Computed values

crystal; symmetry; system; theory; remark; result; experiment
Rb2BiPuSe4; P2/m; -; r2SCAN+rVV10; -; effective electron mass in the b direction 2.9 m0; -
MnRe3Ga4Si4; I4mm; +3% uniaxial strain along [110]; GAM; -; "energy relative to the unstrained structure 10.56 meV per atom; uniaxial stress σ (positive in tension) 9.056 GPa"; -
Ga2ZnCa3; No. 65; -; r2SCAN; -; "absorption cross section per unit volume of a small sphere in water from 400 to 700 nm 27 μm²/μm³; absorption cross section per unit volume of a small sphere in water from 700 to 1350 nm 6.4 μm²/μm³"; -
Ga2Co2Ge; No. 164; -; G0W0 from r2SCAN; -; "inelastic lifetime τ of 2 eV electrons in the G0W0 approximation 7.3 fs; inelastic mean free path (IMFP) of 2 eV electrons from G₀W₀ 3.9 nm; inelastic mean free path (IMFP) of 5 eV electrons from G₀W₀ 2.3 nm; quasihole lifetime at 2 eV from one-shot GW 2.4 fs; G0W0 hole inelastic mean free path at 2 eV 0.4 nm"; -
RhAlSe3; No. 62; -; r2SCAN shifted to the HSE06 gap; -; "refractive index n along [100] at λ = 589 nm 3.31; refractive index nb at 589 nm 3.54; index of refraction along c at a wavelength of 589 nm 3.28"; -
36.9ZrO2–30.2HfO2–11.7Y2O3–21.2TiO2 glass (mol%); -; -; r2SCAN+rVV10; "a learned potential made the glass; this method failed its lab check; its conductivities tend to be low"; thermal conductivity at 600 K from Allen-Feldman theory 1.08 W m⁻¹ K⁻¹; -
Eu5Bi3; P63/mcm; -; r2SCAN+rVV10; -; net magnetic moment μ 4.50 μ_B/atom; -
AlPtMgBa; No. 160; -; r2SCAN; -; cell volume per atom 26.8 Å³ per atom; -
TiPt2O6; No. 162; -; r2SCAN+U; -; formation energy per atom -1.49 eV per atom; -
CsYIr4Ge2Si2; P4/mmm; -; r2SCAN; -; "elastic shear modulus 52 GPa; Young's modulus E 126 GPa"; -
CoSn2(110)/K2Pt(111) interface; -; -; r2SCAN+rVV10; this method failed a lab check: work of separation; interfacial work of separation 1.27 J/m^2; -
Mg4PdPt3; R-3m; -; r2SCAN; -; "absorption cross section per unit volume of a small sphere in water from 400 to 700 nm 22 μm²/μm³; absorption cross section per unit volume of a small sphere in water from 700 to 1350 nm 3.7 μm²/μm³"; -
K-dawsonite (KAl(CO3)(OH)2); -; -; GW (G0W0 from r2SCAN); -; "theoretical direct band gap 8.94 eV; VBM quasiparticle weight Z 0.81; QP weight at the CBM 0.88"; -
zincblende CdTe; -; -; HSE06+D3; -; theoretical electronic band gap 1.69 eV; band gap 1.5 eV (sphalerite, at Γ)
CuScS2; P3m1; Cu vacancy; HSE06; -; "(0/-1) charge transition level above the VBM 0.03 eV; (0/-1) charge transition level below the CBM 1.86 eV"; -
PtMg2Si2; No. 12; -; r2SCAN; -; "N(EF) with SOC 0.25 per eV per atom; spin-orbit-corrected cohesive energy E_coh 4.09 eV per atom"; -
Cu2ZnTiTe4; P31; temperature: 300; r2SCAN; -; κL along c at 300 K (r2SCAN-BTE) 4.29 W m⁻¹ K⁻¹; -
Ruddlesden–Popper Ti3La2Na2O10; -; -; r2SCAN shifted to the HSE06 gap; -; "photon energy hν at the 1 per micron onset of direct absorption 4.28 eV; theoretical blueshift of the absorption onset from the bandgap 0.62 eV; photon energy hν at the 10 per micron onset of direct absorption 4.78 eV; absorption coefficient at 589 nm from direct transitions 0.00 per μm; ideal PCE at 0.5 μm absorber thickness (direct transitions only) 0.1 %"; -
ScAgTe2; No. 166; -; r2SCAN shifted to the HSE06 gap with spin–orbit coupling; -; "long-wavelength limit of the optical refractive index n∞ 3.31; optical dielectric constant 11.0; real refractive index (589 nm) 4.20; birefringence Δn at long wavelengths 0.196; birefringence at a wavelength of 589 nm 0.287; photon energy hν at the 1 per micron onset of direct absorption 1.51 eV"; -
SnSrO3; No. 74; -; r2SCAN; -; "electron Fröhlich coupling constant 1.73; Eb (electron polaron) 105 meV; effective mass of the electron polaron 0.46 m0; average LO phonon energy 59 meV"; -
SnEuCs2Cl6; No. 225; -; HSE06; -; theoretical electronic band gap 2.84 eV; -
MnCeNa2Cl8; No. 10; -; HSE06; -; theoretical electronic band gap 1.50 eV; -
In2CaP2; No. 194; -; r2SCAN; -; "ratio of bulk modulus to shear modulus 1.51; longitudinal elastic wave velocity (vl) 5.05 km s⁻¹; shear sound velocity 2.99 km s⁻¹; Debye-averaged speed of sound 3.31 km s⁻¹; ΘD 338 K; theoretical minimum κL 0.72 W m⁻¹ K⁻¹"; -
Ga4Ni3Sr3; No. 160; (11-20) slab, 20.5 Å film; r2SCAN; -; surface formation energy 1.06 J/m^2; -